Calculated properties

optB88-vdW run on Mo5Ag2 in C2/m finished: density of states within about 0.2 eV of the Fermi level = 0.766 states/eV per atom
r²SCAN with HSE06 band edges run on Au3SbS3 in R3c, No. 161, P incorporated on the S sublattice finished: zero phonon line (hole capture at charge -1) = 1.02 eV, relaxation energy (hole capture at charge -1) = 0.18 eV, mean phonon energy (hole capture at charge -1) = 19 meV, lower bound on the Huang Rhys factor (hole capture at charge -1) = 9.6, classical barrier to nonradiative capture (hole capture at charge -1) = 0.97 eV, emission peak if radiative (hole capture at charge -1) = 0.84 eV
DFT (r2SCAN) run on potassium thallium fluoride (KTlF3) in P-1, No. 2 finished: energy of formation = -2.41 eV per atom
DFT (PBEsol) run on Fe2RhRuSr2Si4 in C222, No. 21 finished: energy of formation = -0.61 eV per atom
r²SCAN+U run on potassium scandium neptunium oxide (K2ScNp3O12) in C2/m, No. 12 finished: volume = 17.9 Å³ per atom
DFT (r2SCAN) run on ScZrCoRu intermetallic in P4mm, No. 99 finished: states at the Fermi level = 0.36 per eV per atom
r²SCAN+rVV10 run on barium bismuth sulfide (Ba4BiS2) in Cmcm, No. 63 finished: shear modulus = 17.2 GPa, Young's modulus = 43.8 GPa, Poisson ratio = 0.28, density = 5.02 g/cm³, hydrostatic bulk modulus = 32.4 GPa, universal anisotropy index = 0.65
r²SCAN+U run on InAlCrF6 in C2 finished: mean Bader charge (In) = 0.98 e, mean Bader charge (Al) = 2.63 e, mean Bader charge (Cr) = 1.60 e, mean Bader charge (F) = -0.87 e
DFT (r2SCAN) run on HoCr2Si2 in I4/mmm finished: net moment without 4f moments = 0.00 μB per formula unit
DFT (r2SCAN) run on NbPt3 intermetallic in I4/mmm, No. 139, +2.4% biaxial strain in (001), no Poisson relaxation finished: mean distance to the nearest neighbour = 2.853 Å, shortest distance from Pt to its first shell of neighbours = 2.853 Å, longest distance from Pt to its first shell of neighbours = 2.853 Å
r²SCAN+rVV10 run on Bi3TlO4Cl2 in P4/mmm, No. 123 finished: net moment = 0.00 μB per atom
DFT (PBEsol) run on gold indium tin antimonide (AuIn2Sn2Sb) in R-3m, No. 166 finished: calculated band gap = 0.00 eV
r²SCAN+rVV10 run on PaGeSe3 in Pmc21, No. 26 finished: hole density of states mass = 2.1 m_e, effective density of valence states at 300 K = 7.6e+19 per cm³, distance to the next valence band of its spin = 0.00 eV
r²SCAN + spin-orbit coupling run on TlAsF6 in R-3, No. 148, negative charge carriers (e⁻) finished: Seebeck coefficient at 900 K (doping 1e+18 per cm³) = -728 μV/K, Seebeck coefficient at 900 K (doping 1e+19 per cm³) = -529 μV/K, Seebeck coefficient at 900 K (doping 1e+20 per cm³) = -333 μV/K, Seebeck coefficient at 900 K (doping 1e+21 per cm³) = -152 μV/K
r²SCAN+rVV10 run on Sn2PTe in R-3m, No. 166 finished: interband ε2 (3 eV) = 16, interband ε2 (5 eV) = 4.3
DFT (r2SCAN) run on Ba2Zn3Al4Ge in P-4m2 finished: states at the Fermi level = 0.32 per eV per atom
DFT (r2SCAN) run on silver chromium selenide (AgCrSe2) in P63/mmc, No. 194 finished: energy above hull = 11 meV/atom, cohesive energy = 3.42 eV/atom, density = 5.78 g/cm³
r²SCAN+D3(BJ) run on zirconium niobium rhenium sulfide (ZrNb2ReS8) in P3m1, No. 156, (0001) plane strained biaxially by +1.6% finished: density of states within about 0.4 eV of the Fermi level = 0.436 states/eV per atom, spin polarisation near the Fermi level = -23.14 %, largest spin moment on one atom = 0.474 μB, energy relative to the unstrained cell = 7.607 meV/atom, mean in-plane stress, positive in tension = 3.735 GPa
DFT (r2SCAN) run on MoPr2B2O9 in P-1, No. 2 finished: distance to the next valence band = 0.04 eV
DFT (r2SCAN) run on gallium aluminum nitride (GaAl4N5) in Imm2, No. 44 finished: energy of formation = -1.41 eV per atom
r²SCAN+rVV10 run on I-42d AgGaTe2(101) on R-3 CaSnF6(01-12) finished: work of separation = 0.311 J/m², shortest distance across = 2.05 Å, interface dipole = -0.493 eV
DFT (r2SCAN) run on ruthenium silicide (Ru5Si3) in Pbam, No. 55 finished: superconducting temperature at other mu star (0.10) = 5.8 K, superconducting temperature at other mu star (0.16) = 2.9 K
DFT (r2SCAN) run on BaPdZnSn2 in P4/nmm finished: quadrupole coupling size (Pd) = 48.5 MHz, highest NQR line (Pd) = 14.6 MHz, field gradient Vzz (Zn) = -2.75 ×10²¹ V/m², field gradient's asymmetry (Zn) = 0.00, quadrupole coupling size (Zn) = 8.11 MHz, highest NQR line (Zn) = 2.43 MHz
r²SCAN+rVV10 run on TiO2(101) (I41/amd)/DyCl3(021) junction finished: work of separation = 0.604 J/m², shortest distance across = 2.17 Å, interface dipole = -0.197 eV